Computed values

[r²SCAN] ZnSeF (C2): calculated E_g of the non-polar reference phase = 1.42 eV